crystal	space group	theory	result
SrTi3Bi4	Fmmm, orthorhombic	r2SCAN+rVV10	energy above the ground-state hull 0.0 meV/atom; cohesive energy per atom 3.88 eV/atom; total DOS at the Fermi energy 0.33 per eV per atom; γ_bare 6.32 mJ/(mol K²); crystal density 8.88 g/cm³; E_form (SOC) -0.484 eV/atom
MgNbGa2	P4/mmm, tetragonal	PBEsol+DMFT	Sommerfeld constant 4.948 mJ/(mol K²)
Sr3Ga2Al4	C2/m, monoclinic	r²SCAN	energy above the ground-state hull 51 meV/atom; cohesive energy per atom 3.18 eV/atom; total DOS at the Fermi energy 0.34 per eV per atom; γ_bare 7.29 mJ/(mol K²); crystal density 3.67 g/cm³
AgAl3	Pmmm, orthorhombic	GGA-PBEsol	lowest q = 0 optical phonon frequency ν_opt (minus sign if imaginary) 94.81 cm⁻¹; coefficient of linear expansion at room temperature averaged over the three principal axes 20.06 ×10⁻⁶ K⁻¹; constant-pressure heat capacity (Cp) at room temperature 97.80 J/(mol K); S_298.15 131.24 J/(mol K)